{"compound": "Sr3P4", "space_group": "Fdd2", "method": "r²SCAN + spin-orbit coupling", "remark": "The undoped crystal's own electrons and holes change the coefficient by 10 μV/K or more up to 10¹⁸ per cm³ at 900 K, and the second set's often at heavier doping and lower temperature too. Those values hang on the gap, and on giving electrons and holes the same relaxation time. r2SCAN usually makes a gap too narrow. HSE06 gives these bands a gap of 1.49 eV", "S_undoped(600 K) with DOS scattering [uV/K]": -843, "S_undoped(900 K) with DOS scattering [uV/K]": -562}
{"compound": "CaMgS2", "space_group": "Cmcm", "method": "r2SCAN", "calculated energy gap [eV]": 3.4}
{"compound": "Cu2TiO4", "space_group": "I4/mmm", "method": "r2SCAN", "mean atomic volume [A^3/atom]": 11}
{"compound": "HfTiGe2O8", "space_group": "P2/c", "system": "superlattice period 2 + 2", "method": "PBEsol", "median photon energy hν for optical transitions [eV]": 7.203}
{"compound": "Li3As (0001) with a Bi2Se3 (0001) overlayer", "method": "r²SCAN+rVV10", "ideal work of separation [J m⁻²]": 0.613, "shortest nearest-neighbor distance across the interface [angstrom]": 2.91, "interface dipole Δ [eV]": 1.95}
{"compound": "YCo4Ga8", "space_group": "I4/mmm", "method": "r2SCAN", "yttrium 4d occupation number per atom": 2.3, "Y 4d-band center vs. EF (occupied states) [eV]": -2.97, "cobalt 3d occupation number per atom": 7.9, "Co 3d-band center vs. EF (occupied states) [eV]": -2.06, "gallium 4s occupation number per atom": 1.0, "Ga 4s-band center vs. EF (occupied states) [eV]": -7.11}
{"compound": "Gd4Ru6O19", "space_group": "I23", "method": "r2SCAN", "remark": "may be too low, without LO-TO splitting", "high-frequency edge of the phonon DOS [1/cm]": 727}
{"compound": "NbPd2Cu2", "space_group": "C2/m", "method": "r2SCAN", "niobium 4d occupation number per atom": 4.3, "Nb 4d-band center vs. EF (occupied states) [eV]": -2.90, "palladium 4d occupation number per atom": 9.2, "Pd 4d-band center vs. EF (occupied states) [eV]": -3.57, "copper 3d occupation number per atom": 9.7, "Cu 3d-band center vs. EF (occupied states) [eV]": -3.02}
{"compound": "SrCoGa", "space_group": "P4/nmm", "method": "MACE-MPA-0 (machine-learned potential)", "bulk modulus [GPa]": 20}
{"compound": "BaLiIn3", "space_group": "I-4m2", "system": "at the lattice parameters of BaZnIn3", "method": "LDA", "electronic DOS in a window of about ±0.2 eV centered on the Fermi energy [states/eV per atom]": 0.438}
{"compound": "LiNdTiO4", "space_group": "P4/nmm", "system": "at 300 K", "method": "r2SCAN", "phonon frequency below which 50% of the heat is carried [1/cm]": 67, "phonon frequency below which 90% of the heat is carried [1/cm]": 362}
{"compound": "LiAlSe2", "space_group": "Fdd2", "method": "TASK", "median photon energy hν for optical transitions [eV]": 8.234}
{"compound": "Rb2SnBr2F4", "space_group": "I4/mmm", "method": "r²SCAN+rVV10", "mean atomic volume [A^3/atom]": 23}
{"compound": "Pr2BiO2(103) slab", "space_group": "I4/mmm", "system": "O termination above Pr2Bi", "method": "r2SCAN", "shift of the outer O atoms toward the vacuum, relative to the slab midplane [angstrom]": -0.01}
{"compound": "Eu2CdZn", "space_group": "P4/mmm", "method": "r2SCAN", "avg. Im ε_inter for λ from 800 to 2500 nm": 35}
{"compound": "Y3RuPt2InSn2", "space_group": "Amm2", "method": "r2SCAN", "mean Y Bader volume [Å³]": 15.1, "mean Ru Bader volume [Å³]": 22.1, "mean Pt Bader volume [Å³]": 28.5, "mean In Bader volume [Å³]": 22.1, "mean Sn Bader volume [Å³]": 23.2}
{"compound": "Fm-3m NaH(100) on Pm-3m Ca3BiN(100)", "method": "r²SCAN+rVV10", "ideal work of separation [J m⁻²]": 0.541, "shortest nearest-neighbor distance across the interface [angstrom]": 2.34, "interface dipole Δ [eV]": -0.321}
{"compound": "amorphous Sc2O3", "system": "yttrium incorporated on the scandium site, average over sites, Fermi level at the valence band maximum, relative to Y and Sc metals, both hcp", "method": "r2SCAN", "remark": "the same calculation in HSE06 failed its lab check; a learned potential made the glass", "defect formation energy E_f in the +1 charge state [eV]": -0.06, "defect formation energy E_f in the 0 charge state [eV]": 0.16, "defect formation energy E_f in the -1 charge state [eV]": 4.19}
{"compound": "Pu3F8", "space_group": "Pm-3m", "method": "r²SCAN+U", "Pu atomic magnetic moment μ(Pu) [μB]": 4.75}
{"compound": "amorphous AlN", "system": "hafnium incorporated on the aluminum site", "method": "HSE06", "remark": "this method failed its lab check in oxides; a learned potential made the glass; the carrier often lies away from the defect", "CTL standard deviation across sites, (+1/-1), relative to E_VBM [eV]": 0.14}
{"compound": "stannite Cu2ZnSiTe4", "space_group": "I-42m", "system": "N on Te's site", "method": "DD-RSH-CAM", "(0/-1) defect level above the top of the valence band [eV]": 0.04, "(0/-1) defect level below the bottom of the conduction band [eV]": 1.34}
{"compound": "W2SiSe2S4", "space_group": "P-3m1", "system": "temperature: 300", "method": "r²SCAN+rVV10", "maximum directional lattice thermal conductivity at room temperature from the Boltzmann transport equation with r2SCAN [W/mK]": 66.81, "isotopically pure average lattice thermal conductivity at room temperature (r2SCAN, BTE) [W/mK]": 47.60, "r2SCAN BTE 4ph share of heat-carrying phonon scattering at room temperature [%]": 3.0, "Λ50 at room temperature (phonon BTE, r2SCAN) [nm]": 175.7, "lattice contribution to the thermal conductivity along a at room temperature (Boltzmann transport, r2SCAN functional) [W/mK]": 66.81, "phonon thermal conductivity along b at room temperature from r²SCAN Boltzmann transport calculations [W/mK]": 66.81}
{"compound": "Bi2TeSe2", "space_group": "R3m", "system": "n-type carriers", "method": "r²SCAN + spin-orbit coupling", "remark": "The undoped crystal's own electrons and holes change the coefficient by 10 μV/K or more up to 10¹⁸ per cm³ at 300 K, up to 10¹⁹ at 600 K and up to 10²⁰ at 900 K, and the second set's often at heavier doping and lower temperature too. Those values hang on the gap, and on giving electrons and holes the same relaxation time. r2SCAN usually makes a gap too narrow. HSE06 gives these bands a gap of 0.05 eV", "maximum power factor per unit relaxation time (PF/τ) at room temperature [×10¹⁰ W/(m K² s)]": 2.4, "maximum power factor per unit relaxation time (PF/τ) at 600 K [×10¹⁰ W/(m K² s)]": 7.5, "maximum power factor per unit relaxation time (PF/τ) at 900 K [×10¹⁰ W/(m K² s)]": 18}
{"compound": "ZnPdF6", "space_group": "R-3", "system": "palladium on the zinc site", "method": "r²SCAN with HSE06 band edges", "remark": "further charges may be stable", "number of unpaired electrons (q = +2)": 0.00, "number of unpaired electrons (q = +1)": 1, "number of unpaired electrons (q = 0)": 2}
{"compound": "TlScF6", "space_group": "R-3", "method": "HSE06", "calculated minimum direct band gap [eV]": 6.489}
{"compound": "CaCu2O4", "space_group": "I41/a", "system": "Cu vacancy", "method": "r²SCAN with HSE06 band edges", "remark": "further charges may be stable", "number of unpaired electrons (q = +2)": 1, "number of unpaired electrons (q = +1)": 0.00, "number of unpaired electrons (q = -1)": 0.00}
{"compound": "C15H18N2O", "space_group": "P1", "method": "r²SCAN+rVV10", "E_above_hull [meV per atom]": 172, "cohesive energy [eV per atom]": 4.81, "mass per unit volume [g/cm3]": 1.29}
{"compound": "cubic antiperovskite Mg3SbN", "method": "r2SCAN", "main component Vzz of the EFG tensor at Mg [×10²¹ V/m²]": -3.87, "quadrupole asymmetry parameter for magnesium": 0.00, "Mg NQCC (absolute value) [MHz]": 18.6, "position of the highest-frequency peak in the magnesium NQR spectrum [MHz]": 5.58, "main component Vzz of the EFG tensor at Sb [×10²¹ V/m²]": 0.00, "main component Vzz of the EFG tensor at N [×10²¹ V/m²]": 0.00}
{"compound": "Li3SmSb2", "space_group": "P-3m1", "method": "r2SCAN", "threshold photon energy ħω_ib for interband absorption [eV]": 1.01, "solar absorptance αs (opaque) [%]": 59, "luminous transmittance of a 10 nm thick film [%]": 34, "width of the hyperbolic frequency range [eV]": 0.00, "avg. Im ε_inter for λ from 800 to 2500 nm": 3.8}
{"compound": "BeZn2Si3As6", "space_group": "Pna21", "method": "r2SCAN", "electronic contribution to the dielectric constant from r2SCAN": 10.31}
{"compound": "InGaZnO4", "space_group": "P2/m", "system": "nitrogen incorporated on the oxygen sublattice neighboring a gallium vacancy, alloy with ordered site occupancy", "method": "HSE06", "magnetic moment (q = -3) [μB]": 1}
{"compound": "NbCrTe5", "space_group": "P21/m", "system": "(001) surface, 20.1 Å film", "method": "HISS", "net magnetic moment μ [μB per atom]": 0.4}